We ran PET-OMat-S (machine-learned potential) on ZrTaF6 (Fm-3m) and found that its unit cell volume (Z = 4) is 593.4 Å³ and its volume per atom is 18.55 Å³.
We ran DFT-PBEsol on Hg3P2 (Pn-3m) and found that its unit cell volume (Z = 2) is 243.5 Å³.
We ran DFT-r2SCAN on TcPu2H6 (Fm-3m, #225) and found that its cell volume is 390.6 Å³ and its number of atoms in the cell is 36.
We ran DFT-r2SCAN on Fe2CaF6 (P-31m, #162) and found that its volume of the unit cell (9 atoms) is 120.2 Å³ and its volume per atom is 13.36 Å³.
We ran DFT-r2SCAN on Ga2Cu2La (I4/mmm, #139) and found that its unit-cell volume (Z = 2) is 183.6 Å³ and its volume per atom is 18.36 Å³.
We ran DFT-PBEsol on AlGa3Sb4 (Pm, #6) and found that its volume of the unit cell is 229.3 Å³ and its number of formula units Z is 1.
We ran DFT-r2SCAN on NaCl-type YAs and found that its volume of the unit cell is 197.6 Å³ and its number of atoms in the cell is 8.
When NiSrO2 (Cmcm, #63) is calculated with MACE-MPA-0 (machine-learned potential), the cell volume V is 222.6 Å³ and the number of atoms in the cell is 16.